Calculated properties

HSE06 run on Ba4LaZr3O12 (#229) finished: sizes of the largest moments within atomic spheres (O) = 0.13 μB
HSE06+BSE run on YGe2TaO8 (I-4m2) finished: binding energy of the lowest direct exciton = 0.788 eV, energy of the lowest bright exciton = 4.756 eV, refractive index at 589 nm with excitons = 2.137
r²SCAN run on Er3Co2Ge4 (#12) finished: density = 9.23 g/cm³, energy above competing phases = 5 meV/atom, states at Fermi level = 0.46 per eV per atom
r²SCAN run on LiAg2NpSe4 (P2/m) finished: site moments (Np) = 2.93 μB
r²SCAN run on ZrTa2GaC2 (P63mc) finished: resistivity from phonons at 300 K (in the basal plane) = 30.21 μΩ cm, resistivity from phonons at 300 K (along c) = 43.01 μΩ cm, electron-phonon coupling constant λ = 0.400, electrons' mean free path at 300 K = 6.023 nm
r²SCAN run on Rb2NiPd2S4 (#69) finished: volume = 24.3 Å³/atom
PBEsol run on Nd2O3 (#12) finished: lattice constant a = 6.560 Å, lattice constant b = 3.767 Å, lattice constant c = 5.879 Å, density = 7.692 g/cm³, mean distance to the nearest neighbour = 2.340 Å, β of the conventional cell = 90.14 ° [experiment: Nd2O3 (P-3m1): density 7.24 g/cm³]
r²SCAN run on Ti2Pd3In2 (#166) finished: plasma frequency = 2.31 eV, rms Fermi velocity = 2.93 ×10⁵ m/s, resistivity times mean free path = 30.0 ×10⁻¹⁶ Ω m², lowest plasma frequency = 1.96 eV, highest plasma frequency = 2.87 eV, resistivity times mean free path along best axis = 20.4 ×10⁻¹⁶ Ω m²
r²SCAN run on CaPdF6 (#166) (remark: elastically unstable) finished: elastic constant (C11) = 42.3 GPa, elastic constant (C12) = 96.2 GPa, elastic constant (C13) = 57.2 GPa, elastic constant (C33) = 175 GPa, elastic constant (C44) = 21.2 GPa, elastic constant (C14) = 22.9 GPa
r²SCAN run on perovskite CaPbO3, (001) surface plane, 5.7 Å thick layer finished: surface ionization energy = 5.56 eV
r²SCAN run on YbAuBi (#186) finished: resistivity at 300 K = 87.0 μΩ cm
r²SCAN run on BaGd2Sc2O7 (#136) finished: formation energy = -3.67 eV/atom
r²SCAN+SOC run on Hf2Pt3Pd (P4mm), (110) surface, 9.7 Å film finished: work function = 4.46 eV
HSE06 + SOC run on Ba2Ta2O7 (#63), electron carriers finished: Seebeck coefficient at 300 K (doping 1e+18 per cm³) = -554 μV/K, Seebeck coefficient at 300 K (doping 1e+19 per cm³) = -357 μV/K, Seebeck coefficient at 300 K (doping 1e+20 per cm³) = -173 μV/K, Seebeck coefficient at 300 K (doping 1e+21 per cm³) = -66 μV/K
r²SCAN+U+rVV10 run on CuSeO4·5H2O (P-1) finished: energy above hull = 0.0 meV/atom, density = 2.69 g/cm³ [experiment: density 2.56 g/cm³ (triclinic, 298 K)]
SCAN run on ScInAl2N4 (P-4m2), +1.6% biaxial strain in the (001) plane finished: computed smallest direct gap = 2.482 eV
r²SCAN run on YPt9Al2 (#123) finished: states at Fermi level with spin-orbit coupling = 0.61 per eV per atom, cohesive energy with spin-orbit coupling = 5.58 eV/atom
r²SCAN run on Sr3Mg2In (#164) finished: states at the Fermi level = 0.65 per eV per atom
r²SCAN run on Co3GaAl2 (P4/mmm) finished: field gradient Vzz (Ga) = 0.96 ×10²¹ V/m², field gradient's asymmetry (Ga) = 0.70, quadrupole coupling size (Ga) = 3.96 MHz, highest NQR line (Ga) = 2.14 MHz, field gradient Vzz (Al) = 0.27 ×10²¹ V/m², field gradient's asymmetry (Al) = 0.73
r²SCAN run on CaMg2Sn2 (I4/mmm) finished: permittivity at 633 nm (ε1) = 9.2, permittivity at 633 nm (ε2) = 25
r²SCAN run on EuAg2SiS4 (#23) finished: magnetisation = 0.47 T
r²SCAN+rVV10 run on HgNpS2 (#164) finished: hole mass (in the ab plane) = 0.96 m_e, hole mass (along c) = 0.31 m_e
mBEEF run on Ti5Te8 (#12), neutral Te vacancy (site 2 of 3), 26 atoms/cell finished: density of states within about 0.4 eV of the Fermi level = 0.826 states/eV per atom
HSE06 run on tetragonal InGaP2(112) [zincblende (110)] with a tetragonal Ga2AsP(112) [zincblende (110)] overlayer, fit 2 (remark: not checked against measurements) finished: valence offset (film less substrate) = 0.16 eV, conduction offset (film less substrate) = 0.13 eV
r²SCAN+SOC run on Ga2AlP2Sb (#44), (100) surface plane, 8.0 Å thick layer (remark: doubtful: it includes the strain energy of another functional's geometry) finished: surface energy = 0.71 J/m2
HSE06 run on PbBiOsO6 (#163) finished: sizes of the largest moments within atomic spheres (Os) = 0.61 μB
r²SCAN run on Fe3Rh4Ga (P42/mmc) finished: largest atomic moment = 3.44 μB, magnetisation = 1.44 T, size of the spin polarisation at Fermi level = 66 %, lead of parallel spins over the best other order = 22 meV per magnetic atom
r²SCAN with HSE06 band edges run on Sr6CaHf(BO3)6 (#148), La atom occupying a Sr lattice site, at the chemical potential limit most favorable to the defect (remark: further charges may be stable) finished: formation energy with Fermi level in mid gap = -0.35 eV
r²SCAN run on Th3B2C3 (#10) finished: permittivity at 633 nm (ε1) = 2.9, permittivity at 633 nm (ε2) = 13
r²SCAN run on Y2Cu4AuGa3 (P-4m2) finished: colour CIELAB (L*) = 83, colour CIELAB (a*) = 4, colour CIELAB (b*) = 26, colour CIELAB (C*) = 27
r²SCAN run on V2Os2Al (#139) finished: colour CIELAB (L*) = 81, colour CIELAB (a*) = -2, colour CIELAB (b*) = -2, colour CIELAB (C*) = 3
HSE06 run on K2Mg3H8 (#12) finished: computed least direct gap = 4.75 eV